Computed values

At the r²SCAN+rVV10 level, Fm-3m Rh(110) on Pm-3m Sr3BiN(110) shows a shortest interfacial contact distance of 1.88 angstrom and a potential step due to the interface dipole of 3.13 eV.